First-principles data

Within PBEsol+DMFT, Pb2TcO4 [No. 139] is found to have a γ of 15.456 mJ/(mol K²).

Within PBEsol+DMFT, Ru2Cu2Co [No. 71] (at the lattice parameters of Ru2Rh2Co) is found to have a γ of 31.750 mJ/(mol K²).